Simulation summary

Formula	Space group	Theory	Result
Sr₃Ce₂ZrAs₆	C2/m	r²SCAN+rVV10	electron density-of-states effective mass 12 m₀; CB effective density of states at 300 K 1e+21 per cm³; splitting between the lowest and second-lowest conduction bands 0.00 eV; hole effective mass 0.90 m₀; effective hole mass for density of states calculations 1.5 m₀; effective density of states in the valence band at 300 K 4.7e+19 per cm³
BaZrSe₂S	P4/mmm	r²SCAN+rVV10	electron density-of-states effective mass 0.49 m₀; CB effective density of states at 300 K 8.7e+18 per cm³; splitting between the lowest and second-lowest conduction bands 0.00 eV; hole effective mass 0.84 m₀; effective hole mass for density of states calculations 2.0 m₀; effective density of states in the valence band at 300 K 7.3e+19 per cm³
La₃Al₂TiO₉	C2/m	r²SCAN+U	electron density-of-states effective mass 0.64 m₀; CB effective density of states at 300 K 1.3e+19 per cm³; spacing of the two lowest conduction bands in the spin channel of the CBM 0.03 eV; hole effective mass 10 m₀; effective hole mass for density of states calculations 6.0 m₀; effective density of states in the valence band at 300 K 3.6e+20 per cm³
K₂SrCd₂Se₄	C2/m	r²SCAN+rVV10	electron density-of-states effective mass 0.24 m₀; CB effective density of states at 300 K 3e+18 per cm³; splitting between the lowest and second-lowest conduction bands 1.05 eV; hole effective mass 0.99 m₀; effective hole mass for density of states calculations 3.3 m₀; effective density of states in the valence band at 300 K 1.5e+20 per cm³
V4O7F5	P1	r²SCAN+U	electron density-of-states effective mass 6.3 m₀; CB effective density of states at 300 K 4e+20 per cm³; spacing of the two lowest conduction bands in the spin channel of the CBM 0.05 eV; effective hole mass for density of states calculations 25 m₀; effective density of states in the valence band at 300 K 3.1e+21 per cm³; splitting between the top valence band and the next same-spin band 1.01 eV
neptunyl fluoride	R3̄m	r²SCAN+rVV10	electron density-of-states effective mass 45 m₀; CB effective density of states at 300 K 7.5e+21 per cm³; spacing of the two lowest conduction bands in the spin channel of the CBM 0.00 eV; effective hole mass for density of states calculations 23 m₀; effective density of states in the valence band at 300 K 2.7e+21 per cm³; splitting between the top valence band and the next same-spin band 0.00 eV
Dion–Jacobson RbPrNb₂O₇	Imma	r²SCAN	electron density-of-states effective mass 1.5 m₀; CB effective density of states at 300 K 4.6e+19 per cm³; splitting between the lowest and second-lowest conduction bands 0.03 eV; hole effective mass 6.4 m₀; effective hole mass for density of states calculations 14 m₀; effective density of states in the valence band at 300 K 1.2e+21 per cm³
barium magnesium fluoride	Cmcm	r²SCAN	electron density-of-states effective mass 0.51 m₀; CB effective density of states at 300 K 9.3e+18 per cm³; splitting between the lowest and second-lowest conduction bands 0.99 eV; hole effective mass 8.1 m₀; effective hole mass for density of states calculations 18 m₀; effective density of states in the valence band at 300 K 1.9e+21 per cm³